DFT results

1. Li3BaCrN3 (R-3): r2SCAN ⟨V_Bader⟩(Li) 3.2 Å3, ⟨V_Bader⟩(Ba) 23.1 Å3, ⟨V_Bader⟩(Cr) 11.4 Å3, ⟨V_Bader⟩(N) 18.5 Å3
2. Zn2Cr5(PO4)6 (P-1): r2SCAN+U stiffness matrix element C11 327 GPa, stiffness matrix element C12 90.5 GPa, stiffness matrix element C13 77.7 GPa, stiffness matrix element C22 231 GPa, stiffness matrix element C23 114 GPa, stiffness matrix element C33 211 GPa
3. RbK2OCl (P4/mbm): r2SCAN+rVV10 bulk modulus K 23 GPa
4. YCo2Si2 (I4/mmm): PBEsol+SOC DOS within ~0.2 eV of EF 0.590 states/eV per atom
5. CoNiPd6 (P4/mmm): r2SCAN formation energy per atom 0.02 eV per atom
6. Ta5N6 (P6_3/mcm): r2SCAN abs. cross section per particle volume (small sphere in water, 400–700 nm) 14 μm²/μm³, abs. cross section per particle volume (small sphere in water, 700–1350 nm) 4.4 μm²/μm³
7. SrIn0.25Y1.75O4 (Pnma), random alloy: HSE06 computed energy band gap 5.25 eV
8. Sc2SnSiO7 (Cm): PBEsol bulk modulus K 123 GPa
9. TaAl4 (I4/m): r2SCAN DOS(EF) (with SOC) 0.54 per eV per atom, atomization energy per atom with SOC 4.56 eV per atom
10. CuAlS2 (P-4m2), Mg on Al's site: HSE06 E(1-/0) - E_VBM 0.28 eV, E_CBM - E(1-/0) 2.48 eV
11. TaNb2Sn (Ama2): r2SCAN bulk modulus K 178 GPa
12. Sr4ScTi3O12 (Im-3m): r2SCAN electric field gradient Vzz at Sr 0.35 ×10²¹ V/m², asymmetry parameter η of the Sr EFG tensor 0.00, modulus of the strontium nuclear quadrupole coupling e²Qq/h 2.57 MHz, highest pure quadrupole resonance frequency of strontium 0.429 MHz, electric field gradient Vzz at Sc 0.00 ×10²¹ V/m², electric field gradient Vzz at Ti -5.34 ×10²¹ V/m²
13. BaCeAgSe2S (Cmcm): r2SCAN+rVV10 hole effective mass along the a axis 40 m_0
14. CuPdSe4 (P2/c): r2SCAN imaginary part of the interband dielectric function at 0.5 eV 32, imaginary part of the interband dielectric function at 0.75 eV 14, imaginary part of the interband dielectric function at 1 eV 8.2, imaginary part of the interband dielectric function at 1.25 eV 13, imaginary part of the interband dielectric function at 1.5 eV 20, imaginary part of the interband dielectric function at 2 eV 18
15. K2AsH (Cmcm): r2SCAN+rVV10 shifted to the HSE06 gap refractive index in the long-wavelength limit 1.97, electronic contribution to the dielectric constant 3.88, refractive index at a wavelength of 589 nm 2.33, optical anisotropy Δn in the long-wavelength limit 0.188, birefringence at 589 nm 0.577, direct optical absorption onset E_onset at 1 μm⁻¹ 2.04 eV
16. melilite-type Sm2Be2GeO7: r2SCAN shifted to the HSE06 gap n(E ⊥ c) at 589 nm 1.88, refractive index at 589 nm for light polarized along c 1.85